Simulation summary

crystal & space group & method & result \\
\hline
La₂MgNbO₆ & R-3 & DFT-HSE06 & calculated direct band gap 2.05 eV \\
GaGe3Cl7 & C2/m & DFT-HSE06 & calculated direct band gap 3.23 eV; calculated band-gap energy (incl. SOC) 3.01 eV \\
Fr₂GeTe₃O₁₂ & R-3m & DFT-HSE06 & calculated direct band gap 2.51 eV; calculated band-gap energy (incl. SOC) 2.20 eV; calculated min. direct gap (incl. SOC) 2.52 eV \\
IrTaNbO₇ & P1 & r2SCAN+rVV10 & calculated direct band gap 0.28 eV \\
C₈H₁₀N₂O₃ & Cc & r2SCAN+rVV10 & calculated direct band gap 2.82 eV \\
Li₃RaAs₂ & C2/m & DFT-HSE06 & calculated direct band gap 1.19 eV; calculated band-gap energy (incl. SOC) 0.78 eV; calculated min. direct gap (incl. SOC) 1.18 eV \\
Ba5Ru2O9(O2) & C2/c & DFT-HSE06 & calculated direct band gap 2.72 eV \\
RbCaInBr₆ & P-31c & DFT-HSE06 & calculated direct band gap 4.14 eV; calculated band-gap energy (incl. SOC) 3.99 eV; calculated min. direct gap (incl. SOC) 3.99 eV \\